According to r2SCAN, Ca₂Cu₃Ga₅ (space group P4̄m2, tetragonal) has an interband ε2 (3 eV) of 13 and an interband ε2 (5 eV) of 5.8.
At the r2SCAN level, HfIrPtCu (space group Pmmm) shows an interband ε2 (3 eV) of 25 and an interband ε2 (5 eV) of 11.
At the r2SCAN level, Y2CrGaC (space group P4/mmm) shows an interband ε2 (0.5 eV) of 21, an interband ε2 (0.75 eV) of 20, an interband ε2 (1 eV) of 28, an interband ε2 (1.25 eV) of 17, an interband ε2 (1.5 eV) of 18 and an interband ε2 (2 eV) of 19.
At the r2SCAN level, LaPdGa (space group Pnma, orthorhombic) shows an interband ε2 (3 eV) of 11 and an interband ε2 (5 eV) of 7.7.
At the r²SCAN+rVV10 level, Tl₂Ag₂Se₃S (space group C2, monoclinic) shows an interband ε2 (0.5 eV) of 5.0, an interband ε2 (0.75 eV) of 4.9, an interband ε2 (1 eV) of 5.3, an interband ε2 (1.25 eV) of 6.6, an interband ε2 (1.5 eV) of 11 and an interband ε2 (2 eV) of 7.5.
According to r2SCAN, Sc₃Pd₂Ga₉ (space group Immm, orthorhombic) has an interband ε2 (0.5 eV) of 59, an interband ε2 (0.75 eV) of 42, an interband ε2 (1 eV) of 38, an interband ε2 (1.25 eV) of 31, an interband ε2 (1.5 eV) of 36 and an interband ε2 (2 eV) of 34.
At the r2SCAN level, Ba2CuGa4Ge3 (space group P-4m2) shows an interband ε2 (0.5 eV) of 64, an interband ε2 (0.75 eV) of 38, an interband ε2 (1 eV) of 32, an interband ε2 (1.25 eV) of 25, an interband ε2 (1.5 eV) of 28 and an interband ε2 (2 eV) of 20.
According to r2SCAN, Fe6CoNi (space group R-3m) has an interband ε2 (0.5 eV) of 23, an interband ε2 (0.75 eV) of 37, an interband ε2 (1 eV) of 51, an interband ε2 (1.25 eV) of 30, an interband ε2 (1.5 eV) of 24 and an interband ε2 (2 eV) of 21.
According to r2SCAN, Y₃Ag₃In₈ (space group Immm, orthorhombic) has an interband ε2 (0.5 eV) of 66, an interband ε2 (0.75 eV) of 48, an interband ε2 (1 eV) of 44, an interband ε2 (1.25 eV) of 38, an interband ε2 (1.5 eV) of 37 and an interband ε2 (2 eV) of 27.
At the r2SCAN level, FeNiP (space group I4̄m2, tetragonal) shows an interband ε2 (3 eV) of 12 and an interband ε2 (5 eV) of 7.1.
According to r²SCAN+rVV10, Pt₂SnBi₃ (space group Pm, monoclinic) has an interband ε2 (0.5 eV) of 44, an interband ε2 (0.75 eV) of 35, an interband ε2 (1 eV) of 33, an interband ε2 (1.25 eV) of 33, an interband ε2 (1.5 eV) of 33 and an interband ε2 (2 eV) of 29.
According to r2SCAN, LaNbSi3 (space group P63/mmc) has an interband ε2 (0.5 eV) of 28, an interband ε2 (0.75 eV) of 29, an interband ε2 (1 eV) of 14, an interband ε2 (1.25 eV) of 14, an interband ε2 (1.5 eV) of 20 and an interband ε2 (2 eV) of 21.
According to r2SCAN, HfZr₂Pt₉ (space group P4/mmm, tetragonal) has an interband ε2 (0.5 eV) of 0.44, an interband ε2 (0.75 eV) of 2.6, an interband ε2 (1 eV) of 7.5, an interband ε2 (1.25 eV) of 17, an interband ε2 (1.5 eV) of 27 and an interband ε2 (2 eV) of 35.
At the r2SCAN level, La2RhGa8 (space group P4/mmm) shows an interband ε2 (0.5 eV) of 71, an interband ε2 (0.75 eV) of 48, an interband ε2 (1 eV) of 44, an interband ε2 (1.25 eV) of 41, an interband ε2 (1.5 eV) of 36 and an interband ε2 (2 eV) of 26.
According to r2SCAN, NaCeAu₂P₂ (space group P3̄m1, trigonal) has an interband ε2 (0.5 eV) of 9.1, an interband ε2 (0.75 eV) of 6.1, an interband ε2 (1 eV) of 5.8, an interband ε2 (1.25 eV) of 11, an interband ε2 (1.5 eV) of 12 and an interband ε2 (2 eV) of 15.
At the r2SCAN level, ScPd₅Si (space group P4/mmm, tetragonal) shows an interband ε2 (0.5 eV) of 0.54, an interband ε2 (0.75 eV) of 3.2, an interband ε2 (1 eV) of 19, an interband ε2 (1.25 eV) of 25, an interband ε2 (1.5 eV) of 26 and an interband ε2 (2 eV) of 32.